Task: estimate the DFT (r2SCAN) result for D022 TiAl3 (I4/mmm) (at 9 GPa).
Answer: electrical resistivity at 300 K 8 μΩ cm
As measured, TiAl3 (I4/mmm) has a resistivity of 20 μΩ cm (film, approximate value).

Q: What does DFT (PBEsol) give for PdNiSi₄ (P4/mmm, tetragonal) (at the lattice parameters of CoNiSi₄)?
A: The electrical resistivity at 300 K is 20 μΩ cm.